compound; symmetry; experiment; theory; remark; result
InNa2KCl6; R3; -; r2SCAN+rVV10; -; "energy above the convex hull 29 meV atom⁻¹; cohesive energy 3.27 eV/atom; density ρ 2.59 g/cm3"
RhAg2KF6; R-3; -; DFT (r2SCAN); -; "energy above the convex hull 31 meV atom⁻¹; cohesive energy 3.56 eV/atom; density ρ 5.05 g/cm3"
TaFeLi4O6; C2; -; r2SCAN+U; -; "energy above the convex hull 18 meV atom⁻¹; density ρ 5.40 g/cm3; formation energy E_f calculated with spin–orbit coupling (SOC) -2.487 eV/atom"
Rh2BaSi9; C2/c; -; DFT (r2SCAN); -; "energy above the convex hull 11 meV atom⁻¹; cohesive energy 4.97 eV/atom; density ρ 4.75 g/cm3"
RbPbMn2Cl8; P-3; -; r2SCAN+U+rVV10; -; "energy above the convex hull 123 meV atom⁻¹; density ρ 3.37 g/cm3; formation energy E_f calculated with spin–orbit coupling (SOC) -1.441 eV/atom"
Pb3SBr4; P21/m; -; r2SCAN+rVV10; -; "energy above the convex hull 0.0 meV atom⁻¹; cohesive energy 3.25 eV/atom; density ρ 6.50 g/cm3; formation energy E_f calculated with spin–orbit coupling (SOC) -0.865 eV/atom"
AuRb4BrCl2; I4/mmm; -; r2SCAN+rVV10; -; "energy above the convex hull 45 meV atom⁻¹; cohesive energy 3.06 eV/atom; density ρ 3.80 g/cm3; formation energy E_f calculated with spin–orbit coupling (SOC) -1.639 eV/atom"
Ca2(BO3)(OH)·H2O; P1; -; DFT (r2SCAN); -; "energy above the convex hull 57 meV atom⁻¹; cohesive energy 5.13 eV/atom; density ρ 2.42 g/cm3"
magnesium oxide (MgO); P42/mnm; "MgO (Fm-3m): cohesive energy 1000 kJ/mol, or 5.182 eV per atom (enthalpy of atomization); MgO (periclase, Fm-3m): density 3.57 g/cm³ (ceramic, 298 K)"; DFT (r2SCAN); -; "energy above the convex hull 140 meV atom⁻¹; cohesive energy 5.11 eV/atom; density ρ 2.71 g/cm3"
C16H30N2NiO10; P-1; -; r2SCAN+rVV10; -; "energy above the convex hull 196 meV atom⁻¹; cohesive energy 4.43 eV/atom; density ρ 1.65 g/cm3"
HoNaFr2Cl6; Fm-3m; -; r2SCAN+rVV10; 4f levels left out; "energy above the convex hull 0.0 meV atom⁻¹; density ρ 4.62 g/cm3; formation energy E_f calculated with spin–orbit coupling (SOC) -2.522 eV/atom"
Mo2NiPbO8; P-3m1; -; r2SCAN+U; -; "energy above the convex hull 53 meV atom⁻¹; density ρ 5.17 g/cm3; formation energy E_f calculated with spin–orbit coupling (SOC) -1.728 eV/atom"
C12H12EuNaO12; C2221; -; r2SCAN+rVV10; -; "energy above the convex hull 141 meV atom⁻¹; cohesive energy 5.10 eV/atom; density ρ 2.24 g/cm3"
Li3VSiO4(CO3); P21/m; -; r2SCAN+U; -; "energy above the convex hull 46 meV atom⁻¹; density ρ 2.84 g/cm3"
C10H10F4N3NbO; Cc; -; r2SCAN+rVV10; -; "energy above the convex hull 167 meV atom⁻¹; cohesive energy 5.15 eV/atom; density ρ 2.10 g/cm3"
USrP2S8; P42/mbc; -; r2SCAN+rVV10; -; "energy above the convex hull 0.0 meV atom⁻¹; cohesive energy 4.42 eV/atom; density ρ 3.68 g/cm3; formation energy E_f calculated with spin–orbit coupling (SOC) -1.111 eV/atom"
TlY(SO4)2; P-3m1; -; DFT (r2SCAN); -; "energy above the convex hull 23 meV atom⁻¹; cohesive energy 4.95 eV/atom; density ρ 3.92 g/cm3; formation energy E_f calculated with spin–orbit coupling (SOC) -2.030 eV/atom"
RhCo2Rb2S4; Fmmm; -; DFT (r2SCAN); -; "energy above the convex hull 8 meV atom⁻¹; cohesive energy 3.97 eV/atom; density ρ 4.22 g/cm3"
thortveitite-type Mg2As2O7; C2/m; density 4.004 g/cm³ (thortveitite type, X-ray density); DFT (r2SCAN); -; "energy above the convex hull 0.0 meV atom⁻¹; cohesive energy 4.69 eV/atom; density ρ 3.97 g/cm3"
CuBiFr2Cl6; Fm-3m; -; r2SCAN+rVV10; -; "energy above the convex hull 4 meV atom⁻¹; density ρ 5.40 g/cm3; formation energy E_f calculated with spin–orbit coupling (SOC) -1.568 eV/atom"
MoInBa2O6; R-3m; -; r2SCAN+U; -; "energy above the convex hull 73 meV atom⁻¹; density ρ 6.48 g/cm3"
InYFr2Cl6; Fm-3m; -; r2SCAN+rVV10; -; "energy above the convex hull 38 meV atom⁻¹; density ρ 4.06 g/cm3; formation energy E_f calculated with spin–orbit coupling (SOC) -2.231 eV/atom"
C2H3AgN3O4Re; P-1; -; r2SCAN+rVV10; -; "energy above the convex hull 184 meV atom⁻¹; cohesive energy 4.87 eV/atom; density ρ 4.33 g/cm3; formation energy E_f calculated with spin–orbit coupling (SOC) -0.626 eV/atom"
NpPb2K3S6; C2/m; -; r2SCAN+rVV10; -; "energy above the convex hull 0.0 meV atom⁻¹; cohesive energy 3.99 eV/atom; density ρ 4.89 g/cm3; formation energy E_f calculated with spin–orbit coupling (SOC) -1.261 eV/atom"
C16H15F6N2P; P-1; -; r2SCAN+rVV10; -; "energy above the convex hull 164 meV atom⁻¹; cohesive energy 4.96 eV/atom; density ρ 1.65 g/cm3"
DyLaRb2S4; P2/m; -; r2SCAN+rVV10; 4f levels left out; "energy above the convex hull 12 meV atom⁻¹; density ρ 4.36 g/cm3"
Tl2TaBr4Cl2; C2/m; -; r2SCAN+rVV10; -; "energy above the convex hull 19 meV atom⁻¹; cohesive energy 3.57 eV/atom; density ρ 6.22 g/cm3; formation energy E_f calculated with spin–orbit coupling (SOC) -1.124 eV/atom"
ZnNpF6·3H2O; C2/c; -; DFT (r2SCAN); -; "energy above the convex hull 0.0 meV atom⁻¹; cohesive energy 4.18 eV/atom; density ρ 4.72 g/cm3; formation energy E_f calculated with spin–orbit coupling (SOC) -2.201 eV/atom"
C21H15N3O; P-1; -; r2SCAN+rVV10; -; "energy above the convex hull 205 meV atom⁻¹; cohesive energy 5.37 eV/atom; density ρ 1.45 g/cm3"
GaTbRb2Si4O12; C2/c; -; DFT (r2SCAN); 4f levels left out; "energy above the convex hull 0.0 meV atom⁻¹; density ρ 3.83 g/cm3"
SrMnF4; I41/a; -; r2SCAN+U; -; "energy above the convex hull 30 meV atom⁻¹; density ρ 4.12 g/cm3"
PuCs4Cl7; C2/m; -; r2SCAN+rVV10; -; "energy above the convex hull 94 meV atom⁻¹; cohesive energy 3.68 eV/atom; density ρ 3.61 g/cm3; formation energy E_f calculated with spin–orbit coupling (SOC) -2.330 eV/atom"